{"compound": "KHClF", "space_group": "Ima2", "method": "r2SCAN shifted to the HSE06 gap", "onset of direct absorption at 1 per μm [eV]": 6.65, "calculated onset above band gap [eV]": 0.12, "onset of direct absorption at 10 per μm [eV]": 7.72, "direct absorption at 589 nm [per μm]": 0.00, "efficiency of an ideal solar cell 0.5 μm thick by direct absorption [%]": 0.0}
{"compound": "GeSb2Br2", "space_group": "P-3m1", "system": "interstitial H", "method": "the study of a defect (r2SCAN+rVV10, against HSE06's band edges)", "defect's formation energy in mid-gap, under the growth that favours it [eV]": 0.61}
{"compound": "Mg-Hf compound MgHf5", "space_group": "P-62m", "method": "r2SCAN", "mean Bader charge (Mg) [e]": 1.48, "mean Bader charge (Hf) [e]": -0.30}
{"compound": "largely disordered Ir3Lu–ZrO2 interface, interfacial oxygen 7 nm⁻²", "method": "r2SCAN", "remark": "a learned potential made the glass; this method failed its lab check", "effective work function [eV]": 4.866}
{"compound": "Ti2InN MAX phase", "method": "r2SCAN", "field gradient Vzz (Ti) [×10²¹ V/m²]": 1.52, "field gradient's asymmetry (Ti)": 0.00, "quadrupole coupling size (Ti) [MHz]": 9.09, "highest NQR line (Ti) [MHz]": 1.95, "field gradient Vzz (In) [×10²¹ V/m²]": -22.1, "field gradient's asymmetry (In)": 0.00}
{"compound": "nickel bismuth telluride Ni2BiTe", "space_group": "P4mm", "method": "r2SCAN", "volume [Å³/atom]": 21.2}
{"compound": "Ca2Ag2In", "space_group": "Immm", "method": "r2SCAN", "states at the Fermi level [per eV per atom]": 0.42}
{"compound": "Yb3Fe5O12 garnet", "method": "r2SCAN+U", "electrons per atom (filled shells, O 2p)": 5.1, "band centre from the valence band top (filled shells, O 2p) [eV]": -2.94}
{"compound": "tungsten cobalt boride W3CoB4", "space_group": "Pmm2", "method": "r2SCAN", "remark": "metallic, and in good metals electrons carry most of the heat", "bulk over shear modulus": 1.78, "longitudinal sound speed [km/s]": 6.56, "transverse sound speed [km/s]": 3.72, "mean sound speed [km/s]": 4.14, "Debye temperature [K]": 576, "minimum lattice thermal conductivity [W/(m K)]": 1.7}
{"compound": "nickel indium phosphide Ni5InP", "space_group": "P4/mmm", "system": "(100) facet, terminated by half a plane of Ni2In over Ni3P", "method": "r2SCAN", "work function [eV]": 4.36}
{"compound": "Ag2Al2S3Te", "space_group": "C2", "method": "PBEsol", "formation energy [eV/atom]": -0.62}
{"compound": "GaAl3PSb3", "space_group": "Pm", "system": "on the lattice of GaAl3PAs3", "method": "HSE06", "calculated band gap [eV]": 0.80}
{"compound": "Hf-Zr-Ga compound Hf2ZrGa3", "space_group": "Cmmm", "system": "+1.5% biaxial strain in the (001) plane", "method": "MACE-MPA-0 (machine-learned potential)", "lowest optical phonon at the zone centre (negative if imaginary) [cm⁻¹]": 76.39}
{"compound": "PbGaO(BO3)", "space_group": "Pnma", "system": "at 600 K", "method": "r2SCAN", "lattice thermal conductivity within one 100 nm grain (a) [W/(m K)]": 1.2, "lattice thermal conductivity within one 100 nm grain (b) [W/(m K)]": 2.1, "lattice thermal conductivity within one 100 nm grain (c) [W/(m K)]": 1.4}
{"compound": "calcium yttrium arsenide Ca3YAs3", "space_group": "P2_13", "method": "HSE06", "calculated band gap [eV]": 1.65}
{"compound": "Ca3AgO4", "space_group": "Cmmm", "method": "r2SCAN", "distance to the next valence band of its spin [eV]": 0.15}
{"compound": "CrO", "space_group": "Cccm", "system": "(111) surface, ending in O over 2 Cr", "method": "r2SCAN+U", "moment within spheres of topmost atoms (Cr) [μB]": 2.77}
{"compound": "Nb-W compound NbW", "space_group": "Fd-3m", "method": "r2SCAN", "plasma frequency [eV]": 7.96, "rms Fermi velocity [×10⁵ m/s]": 7.86, "resistivity times mean free path [×10⁻¹⁶ Ω m²]": 6.76}
{"compound": "Mn-Pt-In compound MnPt15In4", "space_group": "P4/mmm", "method": "r2SCAN", "electrons per atom (filled shells, Mn 3d)": 5.5, "band centre from the Fermi level (filled shells, Mn 3d) [eV]": -2.83, "electrons per atom (filled shells, Pt 5d)": 9.0, "band centre from the Fermi level (filled shells, Pt 5d) [eV]": -3.20, "electrons per atom (filled shells, In 5s)": 1.2, "band centre from the Fermi level (filled shells, In 5s) [eV]": -6.43}
{"compound": "ScAlO3 perovskite", "space_group": "Pnma", "system": "Zr on Sc's site", "method": "r2SCAN with HSE06 band edges", "remark": "further charges may be stable", "zero phonon line (hole capture at charge 0) [eV]": 5.61, "relaxation energy (hole capture at charge 0) [eV]": 0.80, "mean phonon energy (hole capture at charge 0) [meV]": 78, "lower bound on the Huang Rhys factor (hole capture at charge 0)": 10.3, "classical barrier to nonradiative capture (hole capture at charge 0) [eV]": 7.20, "emission peak if radiative (hole capture at charge 0) [eV]": 4.81}
{"compound": "cesium palladium uranium sulfide Cs2Pd3US6", "space_group": "Fmmm", "method": "r2SCAN+rVV10", "electrons per atom (filled shells, Cs 5p)": 6.0, "band centre from the valence band top (filled shells, Cs 5p) [eV]": -8.63, "electrons per atom (filled shells, Pd 4d)": 8.8, "band centre from the valence band top (filled shells, Pd 4d) [eV]": -3.29, "electrons per atom (filled shells, U 6d)": 2.5, "electrons per atom (filled shells, U 5f)": 2.8}
{"compound": "VOTe", "space_group": "Pmmn", "method": "r2SCAN+rVV10", "states at Fermi level with spin-orbit coupling [per eV per atom]": 0.32}
{"compound": "Pd-Cu-Zn compound Pd5CuZn6", "space_group": "Cmmm", "method": "r2SCAN", "mean Bader charge (Pd) [e]": -0.50, "mean Bader charge (Cu) [e]": -0.01, "mean Bader charge (Zn) [e]": 0.42}
{"compound": "zinc gallium aluminum selenide ZnGaAlSe4", "space_group": "I-4", "method": "r2SCAN shifted to the HSE06 gap", "refractive index at long wavelengths": 2.48, "electronic permittivity": 6.13, "refractive index at 589 nm": 2.63, "birefringence at long wavelengths": 0.013, "birefringence at 589 nm": 0.020, "onset of direct absorption at 1 per μm [eV]": 2.79}
{"compound": "Ca3Pd9B2Sn", "space_group": "P-3m1", "system": "Cd on the Ca site (12-fold site), 1 in 6", "method": "r2SCAN", "lattice constant a [Å]": 5.810, "lattice constant c [Å]": 9.063, "mean distance from the doped site to its 12 nearest neighbours [Å]": 2.905, "change in volume per atom [%]": -0.904}
{"compound": "strontium calcium indium germanide SrCa2In2Ge", "space_group": "Cmcm", "method": "r2SCAN", "states at the Fermi level per eV per atom of its element (Sr 4d)": 0.28, "states at the Fermi level per eV per atom of its element (Ca 3d)": 0.28, "states at the Fermi level per eV per atom of its element (In 5s)": 0.019, "states at the Fermi level per eV per atom of its element (In 5p)": 0.48, "states at the Fermi level per eV per atom of its element (Ge 4s)": 0.002, "states at the Fermi level per eV per atom of its element (Ge 4p)": 0.21}
{"compound": "PdSbS", "space_group": "Pca21", "method": "r2SCAN", "quadrupole coupling size (S) [MHz]": 10.1, "highest NQR line (S) [MHz]": 5.18}
{"compound": "Zn3(AsO4)2·8H2O", "space_group": "C2/m", "method": "r2SCAN+rVV10", "volume [Å³/atom]": 8.2}
{"compound": "SrCaAg2", "space_group": "Amm2", "method": "r2SCAN", "interband ε2 (0.5 eV)": 42, "interband ε2 (0.75 eV)": 45, "interband ε2 (1 eV)": 23, "interband ε2 (1.25 eV)": 17, "interband ε2 (1.5 eV)": 12, "interband ε2 (2 eV)": 8.8}
{"compound": "sodium nickel cobalt oxide Na2NiCoO4", "space_group": "Imma", "method": "r2SCAN", "volume [Å³/atom]": 9.4}
{"compound": "VTe (vanadium monotelluride)", "space_group": "Cmcm", "system": "-1% biaxial strain in the (001) plane", "method": "PBEsol+U", "net magnetic moment [μB/atom]": 0.00}
{"compound": "SrCaAuZn", "space_group": "Amm2", "method": "r2SCAN", "nearest neighbours (Au–Zn) [Å]": 2.67, "nearest neighbours (Ca–Au) [Å]": 3.15, "nearest neighbours (Sr–Zn) [Å]": 3.27}